Simulation summary

LDA gives ZrTi2C2 [R-3m] a unit-cell volume (hexagonal axes, 15 atoms) of 191.4 Å³ and a volume per atom of 12.76 Å³. r²SCAN predicts that YIrP [I4_1md] has a unit-cell volume of 223.8 Å³ and a number of atoms in the cell of 12. HISS gives BaCaPb [P4/nmm] a unit-cell volume (6 atoms) of 239.8 Å³ and a volume per atom of 39.97 Å³. r²SCAN predicts that Sc2FeAlC [P4/mmm] has a unit-cell volume (Z = 1) of 75.17 Å³. GGA-PBEsol predicts that β-Cu2V2O7 (remark: not the ground state) has a unit-cell volume (Z = 4) of 583.8 Å³ and a volume per atom of 13.27 Å³. PET-OMat-S (machine-learned potential) predicts that alpha-PbO2-type TiO2 has a unit-cell volume of 126.2 Å³ and a number of atoms in the cell of 12. MACE-MPA-0 (machine-learned potential) predicts that A15 Cr3Pt [Pm-3n] has a unit-cell volume (8 atoms) of 103.9 Å³. r²SCAN predicts that K5NCl2 [R-3m] has a unit-cell volume (hexagonal axes, 24 atoms) of 732.0 Å³.